Pd4Hf2ScGe4 [Immm] | r²SCAN | field gradient Vzz (Sc) -1.73 ×10²¹ V/m² | field gradient's asymmetry (Sc) 0.40 | quadrupole coupling size (Sc) 9.20 MHz | highest NQR line (Sc) 1.94 MHz | field gradient Vzz (Hf) -9.40 ×10²¹ V/m² | field gradient's asymmetry (Hf) 0.85
α-Al2O3 [R-3c], Mg on Al's site next to Y on Al's site | r²SCAN | lowest energy found relative to the nearest pair (charge -1, 3.85 Å apart) -0.10 eV
(01-15) PtNi5Mg3 surface [R-3m] | r²SCAN | surface energy 1.8 J/m2
orthorhombic OsP2(101)/tetragonal PrSF(001) interface | r2SCAN+rVV10 | work of separation 1.31 J/m² | shortest distance across 2.63 Å | interface dipole 0.680 eV
ZnErAsO [P4/nmm], T = 300 K | r²SCAN | median speed (heat carriers along the best direction) 1.8 km/s | median lifetime (heat carriers along the best direction) 7.2 ps
CoMnP [Pnma], isolated Si solute atom | r²SCAN (remark: it replaces P; with a chemical potential of -1.55 eV for the replaced atom) | heat of solution from its element -0.97 eV
Zn4TeSe3 [I-42m] | r2SCAN+rVV10 | density 5.47 g/cm³ | energy above competing phases 14 meV/atom | cohesive energy 2.91 eV/atom
Ag2CdVTe4 [I-42m] | PBEsol+DMFT | largest lasting moment of a d shell in the paramagnet 1.456 μB | largest instantaneous moment of a d shell 2.253 μB | mass enhancement of the quasiparticles 2.476
monoclinic ZrO2 [P2_1/c], gallium-silicon pair (Ga(Zr)–Si(Zr)) | r²SCAN (remark: some electrons of Ga_Zr–Si_Zr(-3) may be the host's own; the host may rearrange around Ga_Zr–Si_Zr(-3); a level of Ga_Zr–Si_Zr may be missing) | transition level above valence band (-1/-3) 4.42 eV
amorphous Al0.6Ta0.4O1.63N0.18 on monolayer MoTe2 | r2SCAN with hybrid band edges (remark: a learned potential made the glass; this method failed its lab check) | electron barrier 0.937 eV | hole barrier 3.118 eV
La2Ni3PdGe4 [P-4m2] | r²SCAN | electrons per atom (filled shells, Pd 4d) 9.2 | band centre from the Fermi level (filled shells, Pd 4d) -3.63 eV | electrons per atom (filled shells, Ge 4s) 1.4 | band centre from the Fermi level (filled shells, Ge 4s) -8.83 eV | electrons per atom (filled shells, Ge 4p) 2.9 | band centre from the Fermi level (filled shells, Ge 4p) -3.13 eV
Pt2KSe3 [R-3m], n-type carriers | HSE06 with spin–orbit coupling | Seebeck coefficient at 600 K (doping 1e+18 per cm³) -559 μV/K | Seebeck coefficient at 600 K (doping 1e+19 per cm³) -362 μV/K | Seebeck coefficient at 600 K (doping 1e+20 per cm³) -177 μV/K | Seebeck coefficient at 600 K (doping 1e+21 per cm³) -53 μV/K